formula & space group & functional & remark & result \\
\hline
Mn$_2$FeRuO$_6$ & Ibca, orthorhombic & r²SCAN+U & - & cell volume (Z = 8) 867.2 Å³; volume per atom 10.84 Å³ \\
marcasite-type OsP$_2$ & Pnnm, orthorhombic & MS2 & - & cell volume (6 atoms) 87.42 Å³ \\
KTlTeCl6 & P42/mmc & DFT-LDA & - & cell volume 465.6 Å³; number of formula units Z 2 \\
FePtNi$_2$ & R$\bar{3}$m, rhombohedral & SevenNet-l3i5 (machine-learned potential) & - & cell volume (hexagonal axes, 12 atoms) 150.0 Å³; volume per atom 12.50 Å³ \\
CaCuO$_2$ & P4/mmm, tetragonal & r²SCAN+U & - & cell volume (4 atoms) 46.72 Å³ \\
BaRh$_2$O$_6$ & P$\bar{3}$1m, trigonal & MACE-MPA-0 (machine-learned potential) & - & cell volume 140.1 Å³; number of formula units Z 1; volume per atom 15.57 Å³ \\
Pb$_3$HgSe$_3$Te & R3m, rhombohedral & HSEsol & - & cell volume (hexagonal axes, 24 atoms) 669.2 Å³ \\
CaAgZn$_5$ & Pnma, orthorhombic & r2SCAN meta-GGA & - & cell volume (28 atoms) 466.5 Å³; volume per atom 16.66 Å³ \\
KSrBi & P4/nmm & AM05 & - & cell volume 270.9 Å³; number of formula units Z 2 \\
TiMoSn & I4/mmm & SevenNet-0 (machine-learned potential) & - & cell volume (Z = 4) 239.3 Å³ \\
Na$_2$ThPbSeS$_3$ & Pm, monoclinic & r²SCAN+SOC & - & cell volume 206.7 Å³; number of atoms in the cell 8; volume per atom 25.84 Å³ \\
Nd$_4$N$_2$S$_3$ & C2/m, monoclinic & r2SCAN meta-GGA & - & cell volume 431.1 Å³; number of formula units Z 2 \\
Sr$_2$Au$_2$PAs & P$\bar{6}$m2, hexagonal & rSCAN & - & cell volume 144.8 Å³; number of formula units Z 1 \\
BaCN$_2$ & Pnnm, orthorhombic & r²SCAN+rVV10 & - & cell volume 152.6 Å³; number of formula units Z 2 \\
Au$_2$SnBi & P$\bar{3}$m1, trigonal & PET-OMat-S (machine-learned potential) & - & cell volume (Z = 2) 201.5 Å³ \\
CdGa$_2$SiN$_4$ & R$\bar{3}$, rhombohedral & r2SCAN meta-GGA & - & cell volume (hexagonal axes) 2472 Å³; number of atoms in the cell 144; volume per atom 17.17 Å³ \\
TiMoAuAl & Pmmm, orthorhombic & r2SCAN meta-GGA & - & cell volume 62.28 Å³; number of atoms in the cell 4; volume per atom 15.57 Å³ \\
SiCoGe & Pnma, orthorhombic & GGA-PBEsol & - & cell volume (12 atoms) 166.0 Å³; volume per atom 13.83 Å³ \\
cubic SrTiO$_3$ & Pm$\bar{3}$m, cubic & r2SCAN meta-GGA & - & cell volume (5 atoms) 59.98 Å³ \\
Pb$_5$ZnSTe$_5$ & P3m1, trigonal & PBEsol+U & - & cell volume 464.6 Å³; number of atoms in the cell 12; volume per atom 38.71 Å³ \\
Rb2TiF5 & Immm & SevenNet-l3i5 (machine-learned potential) & - & cell volume (16 atoms) 311.1 Å³ \\
KCu2TcCl8 & P-1 & r²SCAN+U+rVV10 & - & cell volume 293.4 Å³; number of atoms in the cell 12 \\
V$_2$Ag$_2$C & R$\bar{3}$m, rhombohedral & HSE06 hybrid DFT & - & cell volume (hexagonal axes) 205.2 Å³; number of formula units Z 3; volume per atom 13.68 Å³ \\
VCoNi3 & Cm & GGA-PBE & - & cell volume 111.9 Å³; number of atoms in the cell 10 \\
Hf2TaB6 & P6/mmm & SCAN & - & cell volume (9 atoms) 85.43 Å³ \\
Al$_5$GaTe$_6$ & Cm, monoclinic & rVV10 & doubtful: it relaxed to a cell whose proportions differ from the given one's by over 8% & cell volume (24 atoms) 769.6 Å³ \\
Sr$_4$Sb$_2$O & I4mm, tetragonal & r2SCAN meta-GGA & - & cell volume 431.7 Å³; number of atoms in the cell 14 \\
TlPb$_2$Te$_2$Br & I4/mmm, tetragonal & r²SCAN+rVV10 & - & cell volume 418.6 Å³; number of formula units Z 2 \\
Y8Al7SbO24 & P-1 & r²SCAN0 & - & cell volume 424.0 Å³; number of formula units Z 1; volume per atom 10.60 Å³ \\
CuIn$_2$Sn$_2$ & I4/mmm, tetragonal & GGA-PBEsol & - & cell volume (10 atoms) 228.1 Å³ \\
RuGa$_2$Al$_6$ & P$\bar{6}$2m, hexagonal & GGA-PBEsol & - & cell volume (9 atoms) 142.5 Å³ \\
Zr$_5$C$_4$O & R$\bar{3}$m, rhombohedral & HSE12s & - & cell volume (hexagonal axes) 381.7 Å³; number of atoms in the cell 30 \\